| crystal | space group | functional | remark | result |
|---|---|---|---|---|
| trigonal CrCsO6Te | P312 | DFT (r2SCAN) | - | net moment 0.00 μB per atom |
| 6H-SiC(0001) covered by AgZn | - | r²SCAN with HSE06 band edges | this method failed its lab check | electron barrier 1.10 eV; hole barrier 1.81 eV |